crystal; symmetry; system; method; density of states within about 0.2 eV of the Fermi level [states/eV per atom]
tetragonal Zr2As; #139; at 4 GPa; DFT-PBEsol; 0.572